Calculated properties

Al6Pt4Ba (P-6m2) was studied in r2SCAN, where its R at λ = 450 nm equals 49 %, its R at λ = 550 nm equals 54 %, its R at λ = 633 nm equals 63 % and its R at λ = 650 nm equals 64 %. Within r2SCAN, ZnPdTm (P-62m) is found to have a R at λ = 450 nm of 48 %, a R at λ = 550 nm of 53 %, a R at λ = 633 nm of 64 % and a R at λ = 650 nm of 64 %. Within r2SCAN, Pd2ThSi2 (I4/mmm) is found to have a R at λ = 450 nm of 44 %, a R at λ = 550 nm of 51 %, a R at λ = 633 nm of 49 % and a R at λ = 650 nm of 49 %. Within r2SCAN+rVV10, rock-salt LaS (Fm-3m) is found to have a R at λ = 450 nm of 25 %, a R at λ = 550 nm of 28 %, a R at λ = 633 nm of 65 % and a R at λ = 650 nm of 68 %. Pd12La4Si (Im-3m) was studied in r2SCAN, where its R at λ = 450 nm equals 48 %, its R at λ = 550 nm equals 47 %, its R at λ = 633 nm equals 43 % and its R at λ = 650 nm equals 43 %. GaZn6Rh2 (C2/m) was studied in r2SCAN, where its R at λ = 450 nm equals 49 %, its R at λ = 550 nm equals 51 %, its R at λ = 633 nm equals 51 % and its R at λ = 650 nm equals 52 %. LaRh2Ga (R-3m) was studied in r2SCAN, where its R at λ = 450 nm equals 56 %, its R at λ = 550 nm equals 59 %, its R at λ = 633 nm equals 55 % and its R at λ = 650 nm equals 55 %. Within r2SCAN, Al2GaPdLa (Imm2) is found to have a R at λ = 450 nm of 50 %, a R at λ = 550 nm of 54 %, a R at λ = 633 nm of 60 % and a R at λ = 650 nm of 60 %. Within r2SCAN, AuMoTa (P2_1/m) is found to have a R at λ = 450 nm of 56 %, a R at λ = 550 nm of 53 %, a R at λ = 633 nm of 53 % and a R at λ = 650 nm of 54 %. Hf5Co4 (C2/m) was studied in r2SCAN, where its R at λ = 450 nm equals 55 %, its R at λ = 550 nm equals 59 %, its R at λ = 633 nm equals 58 % and its R at λ = 650 nm equals 58 %. Within r2SCAN, CuIrZr4 (I422) is found to have a R at λ = 450 nm of 55 %, a R at λ = 550 nm of 57 %, a R at λ = 633 nm of 59 % and a R at λ = 650 nm of 60 %. Within r2SCAN, CuPt14Mo (P4/mmm) is found to have a R at λ = 450 nm of 71 %, a R at λ = 550 nm of 75 %, a R at λ = 633 nm of 77 % and a R at λ = 650 nm of 78 %.